DFT results

Calculations on Mo3BaTe3 (space group P6_3/m) with r²SCAN+rVV10 yield a total moment μ_tot of 0.00 μB per formula unit.

With r²SCAN, we obtain for ZrInAgF8 (space group Cc) a net moment of 0.00 μB/formula unit.

Calculations on Cu4V3SbO8 (space group C2/m) with r²SCAN (remark: another spin order may be lower) yield a net moment of 2.00 μB/formula unit.

With BEEF-vdW, we obtain for IrHo (space group Pm-3m) (remark: 4f moments left out) a total spin moment per formula unit of 0.00 μB.

With LDA, we obtain for PuGe2 (space group P6/mmm) (remark: not the ground state) a net moment per formula unit of 5.48 μB.

With LDA, we obtain for Cu3Ni4Co (space group Cmmm) (remark: another spin order may be lower) a magnetic moment of 3.38 μB per formula unit.

With r²SCAN, we obtain for Co3Rh (space group P6_3/mmc) a total magnetic moment of 6.48 μB/formula unit.

With r²SCAN+rVV10, we obtain for beta-Ag2Te (space group P2_1/c) a total spin moment per formula unit of 0.00 μB.

With HSE06, we obtain for PbCr2MnSe6 (space group R3) (remark: another spin order may be lower) a magnetic moment of 9.01 μB per formula unit.

With r²SCAN+rVV10, we obtain for ZnCN2 (space group I-42d) a magnetic moment of 0.00 μB per formula unit.

Calculations on FeNa3N2 (space group Ia-3) with r²SCAN yield a total spin moment per formula unit of 0.00 μB.

Calculations on Zn2VSc (space group P4/mmm) with PBEsol (remark: another spin order may be lower) yield a magnetic moment of 1.55 μB per formula unit.